Calculated properties

Compound	Space group	Method	Strongest infrared line [cm-1]	Strongest infrared line's intensity [km/mol]	Total infrared intensity [km/mol]	Highest polar longitudinal frequency [cm-1]
BaBiAlO4	P21/m	r2SCAN meta-GGA	679	884	4303	827
HfPtSn	F$\bar{4}$3m	r2SCAN meta-GGA	171	238	404	187
spinel Co$_3$S$_4$	-	r2SCAN and HSE06	377	195	501	381
Mg$_4$Te$_3$S	Pmn2$_1$	r2SCAN+rVV10 and r2SCAN	315	403	2505	357